{"compound": "CaTa2O(P4O13)(P2O7)", "space_group": "C2/m", "system": "Ca on Ta's site, site 4g at 0 0.24 0, in the growth that favours it most", "method": "r²SCAN with HSE06 band edges", "remark": "further charges may be stable", "formation energy with the Fermi level at midgap [eV]": 4.70}
{"compound": "Sr3Sc2O6", "space_group": "I4/mmm", "system": "Sr_Sc center, growth conditions most conducive to defect formation", "method": "r²SCAN with HSE06 band edges", "formation energy with the Fermi level at midgap [eV]": 1.34}